orthorhombic Nb-Pt-Zn compound Nb₁₂PtZn₃ (space group Pmmm); DFT-r2SCAN; N(EF): 0.98 per eV per atom
tetragonal Sc₂HfAuN (scandium hafnium gold nitride) (space group P4/mmm); DFT-r2SCAN; N(EF): 0.41 per eV per atom
PtAgBi (space group F-43m); DFT-r2SCAN; N(EF): 0.39 per eV per atom
tetragonal Zr-Rh-Ga compound ZrRh₅Ga₄ (space group P4/mmm); DFT-r2SCAN; N(EF): 0.34 per eV per atom
monoclinic Sr-Ni compound Sr₂Ni (space group C2/m); r2SCAN+rVV10; N(EF): 0.57 per eV per atom
triclinic C₃Te₂Y₈ (space group P-1); DFT-r2SCAN; N(EF): 0.52 per eV per atom
trigonal BaCePt₂As₂ (barium cerium platinum arsenide) (space group P-3m1); DFT-r2SCAN; N(EF): 0.82 per eV per atom
rhombohedral Sc-Rh-Pd-Au compound Sc₄Rh₂PdAu (space group R-3m); DFT-r2SCAN; N(EF): 0.57 per eV per atom
tetragonal Zr-Pt-Zn compound Zr₄PtZn (space group I422); DFT-r2SCAN; N(EF): 0.87 per eV per atom
tetragonal B₂FeRh₄RuSc₂ (space group P4/mbm); DFT-r2SCAN; N(EF): 0.23 per eV per atom
orthorhombic Ta-V-Mn compound TaV₃Mn₄ (space group Pmmm); DFT-r2SCAN; N(EF): 0.58 per eV per atom
Sc5CCl8 (space group C2/m); DFT-r2SCAN; N(EF): 0.31 per eV per atom